HSE06 gives the La_Ca–Y_Ca center in α-CaF2 (remark: the host may rearrange around La_Ca–Y_Ca(0)) an ε(+/0) − Ev of 7.95 eV and an Ec − ε(+/0) of 1.50 eV.
r2SCAN+U predicts that Mg10FeO11 [P-1] has a single-crystal elastic constant C11 of 342 GPa, a single-crystal elastic constant C12 of 77.2 GPa, a single-crystal elastic constant C13 of 80.6 GPa, a single-crystal elastic constant C22 of 324 GPa, a single-crystal elastic constant C23 of 95.9 GPa and a single-crystal elastic constant C33 of 337 GPa.
r²SCAN gives Cr5B2As [I4/mcm, no. 140] an avg. Bader charge (Cr) of 0.72 e, an avg. Bader charge (B) of -1.14 e and an avg. Bader charge (As) of -1.31 e.
HSE06 with spin-orbit coupling where it matters, averaged at 300 K, over all directions gives Cu2Cd3P10 [R3m] an average effective mass of holes with the HSE06 hybrid functional of 0.49 m₀.
r2SCAN with HSE06 band edges gives the N_i defect in magnesium zinc nitride (MgZn2N2) [P-3m1, no. 164] a no. of unpaired electrons for defect charge +2 of 1 and a no. of unpaired electrons for defect charge 0 of 1.
r²SCAN predicts that silver tin antimonide (Ag3SnSb) [P2_1/m, no. 11] has an avg. Bader charge (Ag) of -0.09 e, an avg. Bader charge (Sn) of 0.22 e and an avg. Bader charge (Sb) of 0.04 e.
r²SCAN predicts that Gd2GeB2O8 [Pbcn, no. 60] (at a temperature of 300 K) has an upper cut-off frequency enclosing 50% of the integrated spectral thermal conductivity κ(ω) of 58 cm^-1 and an upper cut-off frequency enclosing 90% of the integrated spectral thermal conductivity κ(ω) of 253 cm^-1.
r²SCAN predicts that a (110) slab of barium scandium oxide (Ba2Sc2O5) [C2/c, no. 15] (top layer a half-occupied layer of O, then O and Ba, from the bulk band edges) has a surface ionisation energy of 5.0 eV.
r²SCAN gives Mn2Rh3Pt4 intermetallic [C2/m, no. 12] an enthalpy of formation of -0.3 eV per atom.
HSE06 predicts that cesium scandium cadmium fluoride (CsScCdF6) [P312, no. 149] has a calculated minimum vertical band gap of 7.318 eV.
r2SCAN+rVV10 with HSE06 band edges gives the N_O defect in Bi2S6O21 [P-1, no. 2] (Wyck. 2i, x/a = 0.27, y/b = 0.72, z/c = 0.44) a no. of unpaired electrons for defect charge +1 of 0.00, a no. of unpaired electrons for defect charge 0 of 1 and a no. of unpaired electrons for defect charge -1 of 0.00.
r²SCAN gives LaCo2Zn [R3m] a spontaneous magnetization of 0.45 T and a P(EF) of 33 %.
r²SCAN gives FeIr3 intermetallic [Pm-3m, no. 221] a magnetic moment per atom of 0.0 μB/atom.
r²SCAN predicts that zirconium manganese germanide (Zr2MnGe2) [P4/mbm, no. 127] has a free-carrier plasma energy without interband screening of 2.75 eV, a smallest eigenvalue of the unscreened plasma frequency tensor of 2.53 eV, a first (lowest) plasmon energy of 17.73 eV, a solar absorptance at zero transmittance of 49 %, a luminous transmittance T_lum for a 10 nm thin film of 28 % and a bandwidth of hyperbolic dispersion of 0.00 eV.
r²SCAN predicts that Sc2AsTe [R3m, no. 160] has a single-crystal elastic constant C11 of 139 GPa, a single-crystal elastic constant C12 of 42.9 GPa, a single-crystal elastic constant C13 of 46.9 GPa, a single-crystal elastic constant C33 of 153 GPa, a single-crystal elastic constant C44 of 53.8 GPa and a single-crystal elastic constant C14 of -8.0 GPa.
r2SCAN+rVV10 gives Y8CAs3Te3 [R-3m, no. 166] a main component Vzz of the EFG tensor at Te of 4.18 ×10²¹ V/m² and a Te-site field-gradient asymmetry parameter of 0.44.
r2SCAN shifted to the HSE06 gap with spin–orbit coupling predicts that TlTaSe3 [Pnma] has a static refractive index n(0) of 3.80, a high-frequency relative permittivity of 14.4, a n(589 nm) of 3.65, a Δn (long-wavelength limit) of 1.029, a Δn(589 nm) of 1.072 and a direct absorption onset at α = 1 μm⁻¹ of 0.72 eV.
r²SCAN predicts that ScNaSe2 [R3m] has a density ρ of 3.668 g cm⁻³, a ⟨dNN⟩ of 2.730 Å, a cell parameter a of 3.940 Å, a lattice constant c of 22.82 Å and a mean bond length between the Na site and its 4 nearest neighbours of 2.875 Å.
rev-vdW-DF2 gives MgGe2I6 [C2/m] (remark: doubtful) a reciprocal of the direction-averaged inverse hole effective mass of 0.935 m₀.
r2SCAN+U predicts that zinc vanadium oxide (ZnV3O8) [Iba2, no. 45] has a magnetic moment per atom of 0.1 μB/atom.
r²SCAN gives ScZrFeRh intermetallic [P4mm, no. 99] a per-atom electron population of the occupied Rh(4d) states of 8.4 and a centre of gravity of the occupied Rh 4d states with respect to the Fermi energy of -2.98 eV.
HSE06 gives Mg2SiSe4 [Pnma] (remark: without LO-TO splitting) a highest optical phonon frequency at Γ of 472 cm^-1.
PBEsol predicts that Y2Ga3 intermetallic [Cmcm, no. 63] has an enthalpy of formation of -0.7 eV per atom.
r²SCAN gives SrPdAl3 intermetallic [I4mm, no. 107] a Pd–Al nearest-neighbor distance of 2.54 Å and a Sr–Al nearest-neighbor distance of 3.28 Å.
r2SCAN+rVV10 with HSE06 band edges gives the Pb_Bi defect in lanthanum bismuth telluride (LaBi3Te6) [P2_1/m, no. 11] (crystallographic site 2e at (0.6, 0.25, 0.15), synthesis conditions most favoring the defect) a formation energy (charge 0, Fermi level at VBM) of 0.69 eV and a formation energy (charge -1, Fermi level at VBM) of 0.70 eV.
r2SCAN shifted to the HSE06 gap gives CaMg(SO4)2 [P-3m1] a direct absorption onset at α = 1 μm⁻¹ of 8.23 eV, a calculated absorption onset relative to the band gap of 0.42 eV, a direct absorption onset at α = 10 μm⁻¹ of 8.80 eV, a direct absorption coefficient at 589 nm of 0.00 per μm and a theoretical maximum power conversion efficiency of a 0.5 μm thick solar cell from direct absorption of 0.0 %.
r²SCAN gives Pd3Au4Al4 intermetallic [Immm, no. 71] a lightness in the CIE L*a*b* color space of 80, a CIE 1976 a* coordinate of -4, a color parameter b* of 3 and a metric chroma C*ab of 5.
r2SCAN+rVV10 predicts that CsRb2Mg2Cl7 [I4/mmm] has a splitting of the top two valence bands of 0.00 eV.
r²SCAN predicts that RbAg2(CO3)2 [P-1, no. 2] has an optical absorption per unit volume of a small spherical particle in water between 400 and 700 nm of 4.5 μm²/μm³ and an optical absorption per unit volume of a small spherical particle in water between 700 and 1350 nm of 10 μm²/μm³.
PBEsol predicts that a neutral Fe-on-Mn antisite in MnFeB2 [Amm2] (24-atom cell, from the pure elements) has a formation enthalpy of 0.2 eV.
r2SCAN shifted to the HSE06 gap gives strontium copper rhenium nitride (Sr2CuReN4) [P2_1/m, no. 11] a static refractive index n(0) of 2.59, a high-frequency relative permittivity of 6.70, a n(589 nm) of 2.87, a Δn (long-wavelength limit) of 0.137, a Δn(589 nm) of 0.182 and a direct absorption onset at α = 1 μm⁻¹ of 2.03 eV.
r²SCAN gives BaIn2Ge6As2 [R-3m] a magnetic moment per atom of 0.0 μB/atom.